First-principles data

With r2SCAN+U, we obtain for Ba₃Ce₂O₅F₂ (No. 139) an energy above hull of 106 meV/atom and a density of 5.57 g/cm³.
Calculations on Ba₃TeS₂ (No. 164) with r2SCAN+rVV10 yield an energy above hull of 27 meV/atom, a cohesive energy of 4.87 eV/atom, a density of 4.66 g/cm³ and a formation energy with spin-orbit coupling of -2.308 eV/atom.